DFT results

We ran SG4 on CaAl2S4 (I422, No. 97) and found that its volume of the conventional unit cell is 294.1 Å³ and its number of atoms in the cell is 14.
When Ga3In4As4Sb3 (R3m, No. 160) is calculated with MACE-MPA-0 (machine-learned potential), the conventional cell volume (hexagonal axes, Z = 3) is 1249 Å³.
When Be3Te2I2 (P-4m2, No. 115) is calculated with r2SCAN+rVV10, the unit cell volume is 368.9 Å³ and the number of atoms in the cell is 14.
We ran MACE-MPA-0 (machine-learned potential) on Ba5Sb2OTe (P4/mmm, No. 123) and found that its unit cell volume (Z = 1) is 354.5 Å³.